DFT results

According to PET-OMAD-S (machine-learned potential), MgTaPt2 (P4/mmm) has a lowest zone-centre optic mode frequency (negative when imaginary) of 89.77 1/cm, an average linear CTE at 300 K of 11.79 10⁻⁶/K, a heat-capacity-weighted average of the mode Grüneisen parameters at 300 K of 2.326, an isobaric heat capacity at 300 K of 96.68 J/(mol K) and a S at 298.15 K of 141.44 J/(mol K). At the r²SCAN level, AmMg2H6 (P4/mmm) shows an energy above hull (E_hull) of 0.0 meV per atom, an E_coh of 2.57 eV per atom, a density of states at the Fermi energy of 0.03 per eV per atom, an unrenormalised electronic heat capacity coefficient of 0.63 mJ/(mol K²), a mass density of 4.56 g cm⁻³ and a formation enthalpy with spin-orbit coupling of -0.370 eV per atom. At the GGA-PBEsol level, In4N3P (Cm, monoclinic) shows a lowest zone-centre optic mode frequency (negative when imaginary) of 53.95 1/cm, an average linear CTE at 300 K of 4.064 10⁻⁶/K, a heat-capacity-weighted average of the mode Grüneisen parameters at 300 K of 0.658, an isobaric heat capacity at 300 K of 166.56 J/(mol K) and a S at 298.15 K of 209.76 J/(mol K). According to r²SCAN, MgLu2HfO6 (R-3) has a lowest zone-centre optic mode frequency (negative when imaginary) of 107.2 1/cm, an average linear CTE at 300 K of 3.145 10⁻⁶/K, a heat-capacity-weighted average of the mode Grüneisen parameters at 300 K of 0.387, an isobaric heat capacity at 300 K of 194.7 J/(mol K) and a S at 298.15 K of 202.1 J/(mol K). According to r2SCAN, harmonic, at constant volume, BaLaPd2 (Pmmn, orthorhombic) has a lattice specific heat at 298 K in the harmonic approximation (r2SCAN) of 98.4 J/(mol K). According to r²SCAN, MgMn4Sn6 (I-42m, tetragonal) has an energy above hull (E_hull) of 146 meV per atom, an E_coh of 3.04 eV per atom, a density of states at the Fermi energy of 0.43 per eV per atom, an unrenormalised electronic heat capacity coefficient of 11.2 mJ/(mol K²), a mass density of 6.76 g cm⁻³ and a formation enthalpy with spin-orbit coupling of 0.074 eV per atom. According to r²SCAN, Ti4NbIr5 (P4/mmm, tetragonal) has an energy above hull (E_hull) of 37 meV per atom, an E_coh of 6.95 eV per atom, a density of states at the Fermi energy of 0.70 per eV per atom, an unrenormalised electronic heat capacity coefficient of 16.4 mJ/(mol K²), a mass density of 13.73 g cm⁻³ and a formation enthalpy with spin-orbit coupling of -0.869 eV per atom. According to r2SCAN+rVV10, CrPoCl (Pmmn, orthorhombic) has an energy above hull (E_hull) of 37 meV per atom, an E_coh of 3.28 eV per atom, a density of states at the Fermi energy of 0.30 per eV per atom, an unrenormalised electronic heat capacity coefficient of 2.10 mJ/(mol K²), a mass density of 6.35 g cm⁻³ and a formation enthalpy with spin-orbit coupling of -0.737 eV per atom. At the r²SCAN level, Ba4ZnGa3 (Pmm2, orthorhombic) shows an energy above hull (E_hull) of 31 meV per atom, an E_coh of 2.66 eV per atom, a density of states at the Fermi energy of 0.77 per eV per atom, an unrenormalised electronic heat capacity coefficient of 14.48 mJ/(mol K²) and a mass density of 4.95 g cm⁻³. According to r²SCAN, PrPtSi (I41md) (remark: 4f levels left out) has an energy above hull (E_hull) of 0.0 meV per atom, a density of states at the Fermi energy of 0.67 per eV per atom, an unrenormalised electronic heat capacity coefficient of 4.71 mJ/(mol K²), a mass density of 9.30 g cm⁻³ and a formation enthalpy with spin-orbit coupling of -1.205 eV per atom. According to r2SCAN+rVV10, CuPt-type InGaAs2 has a vibrational entropy at 50 K of 21.2 J/(mol K), a vibrational entropy at 100 K of 54.0 J/(mol K), a vibrational entropy at 200 K of 107.2 J/(mol K), a vibrational entropy at 298 K of 143.6 J/(mol K), a vibrational entropy at 600 K of 211.2 J/(mol K) and a vibrational entropy at 1000 K of 261.6 J/(mol K). According to PBEsol+DMFT, VMo2CrO6 (R3, rhombohedral) (under 6 GPa) has a coefficient of the T-linear term in the electronic heat capacity of 14.17 mJ/(mol K²). According to r²SCAN, AgGa14Al (P4/mmm, tetragonal) has an energy above hull (E_hull) of 135 meV per atom, an E_coh of 2.76 eV per atom, a density of states at the Fermi energy of 0.33 per eV per atom, an unrenormalised electronic heat capacity coefficient of 12.3 mJ/(mol K²) and a mass density of 6.56 g cm⁻³. At the PBEsol+DMFT level, Ti2HfNbC4 (P4mm, tetragonal) (cell parameters taken from Ti2TaNbC4) shows a coefficient of the T-linear term in the electronic heat capacity of 4.408 mJ/(mol K²). According to PBEsol+DMFT, perovskite YRuO3 ((010)-plane biaxial strain: +1.6%) has a coefficient of the T-linear term in the electronic heat capacity of 52.70 mJ/(mol K²). According to r²SCAN, Y2Ni2Ag3 (Cmmm, orthorhombic) has an energy above hull (E_hull) of 40 meV per atom, an E_coh of 4.01 eV per atom, a density of states at the Fermi energy of 0.49 per eV per atom, an unrenormalised electronic heat capacity coefficient of 8.05 mJ/(mol K²) and a mass density of 7.78 g cm⁻³. At the r²SCAN level, the Pt3Ga7 crystal shows a volume change relative to the constituent elements of -5.59 %, a heat of formation of -539 kJ/mol, an energy relative to competing phases of 7.7 kJ/mol, an E of 158 GPa, an incompressibility of 130 GPa and a shear modulus of 61 GPa. According to PBEsol+DMFT, Sc4TiNbIn6 (I4/mmm) has a coefficient of the T-linear term in the electronic heat capacity of 37.04 mJ/(mol K²). At the PBEsol+DMFT level, Ti3Te (P63/mmc, hexagonal) shows a coefficient of the T-linear term in the electronic heat capacity of 15.984 mJ/(mol K²). At the self-consistent phonons (a learned potential corrected by r2SCAN, on DFT's structure as the potential relaxed it when warm) level, Nb15TcC16 (Im-3m, cubic) (temperature: 300) shows a vibrational entropy at 300 K from SCPH with an r2SCAN-corrected machine-learning potential of 608 J/(mol K) and an anharmonicity measure σ^A at 300 K without zero-point motion (SCPH, r2SCAN-corrected potential) of 0.26. At the r2SCAN+rVV10 level, CaLa3S4 (Pm-3m, cubic) shows an energy above hull (E_hull) of 38 meV per atom, an E_coh of 5.83 eV per atom, a density of states at the Fermi energy of 0.42 per eV per atom, an unrenormalised electronic heat capacity coefficient of 8.00 mJ/(mol K²) and a mass density of 4.90 g cm⁻³. At the r2SCAN, harmonic, at constant volume level, Mn3Co4Ge (I4/mmm, tetragonal) shows a lattice specific heat at 298 K in the harmonic approximation (r2SCAN) of 180.0 J/(mol K). At the r²SCAN level, Sc2Rh2GaAl3 (Cm, monoclinic) shows an energy above hull (E_hull) of 74 meV per atom, an E_coh of 4.92 eV per atom, a density of states at the Fermi energy of 0.58 per eV per atom, an unrenormalised electronic heat capacity coefficient of 11.04 mJ/(mol K²) and a mass density of 5.49 g cm⁻³. At the r²SCAN level, ScZr2Al (P4/mmm, tetragonal) shows an energy above hull (E_hull) of 32 meV per atom, an E_coh of 5.02 eV per atom, a density of states at the Fermi energy of 1.01 per eV per atom, an unrenormalised electronic heat capacity coefficient of 9.48 mJ/(mol K²) and a mass density of 5.03 g cm⁻³. At the PBEsol+DMFT level, Ti2Se3 (R-3m, rhombohedral) shows a coefficient of the T-linear term in the electronic heat capacity of 8.745 mJ/(mol K²). At the r²SCAN level, TiCoCu (Cmcm, orthorhombic) shows an energy above hull (E_hull) of 164 meV per atom, an E_coh of 4.54 eV per atom, a density of states at the Fermi energy of 0.76 per eV per atom, an unrenormalised electronic heat capacity coefficient of 5.40 mJ/(mol K²) and a mass density of 7.48 g cm⁻³. At the r²SCAN level, Ta2Ni2Rh (P4/mbm, tetragonal) shows an energy above hull (E_hull) of 21 meV per atom, an E_coh of 6.52 eV per atom, a density of states at the Fermi energy of 0.34 per eV per atom, an unrenormalised electronic heat capacity coefficient of 3.95 mJ/(mol K²), a mass density of 13.8 g cm⁻³ and a formation enthalpy with spin-orbit coupling of -0.389 eV per atom. According to PBEsol+DMFT, RhNiZn2 (Fm-3m) has a coefficient of the T-linear term in the electronic heat capacity of 4.728 mJ/(mol K²). At the PBEsol+DMFT level, Hf3Pt2NiAl3 (P-62m, hexagonal) shows a coefficient of the T-linear term in the electronic heat capacity of 4.968 mJ/(mol K²). According to r2SCAN, quasi-harmonic to first order, at constant pressure, with the electrons' part, if any, Sc2ZnN (Cmcm) has a r2SCAN isobaric heat capacity at 300 K of 88.0 J/(mol K). At the r²SCAN level, Hf5Ir3 (P63/mcm, hexagonal) shows an energy above hull (E_hull) of 18 meV per atom, an E_coh of 7.50 eV per atom, a density of states at the Fermi energy of 0.87 per eV per atom, an unrenormalised electronic heat capacity coefficient of 16.48 mJ/(mol K²), a mass density of 16.24 g cm⁻³ and a formation enthalpy with spin-orbit coupling of -0.867 eV per atom. According to PBEsol+DMFT, MgVFe4 (F-43m, cubic) has a coefficient of the T-linear term in the electronic heat capacity of 79.02 mJ/(mol K²).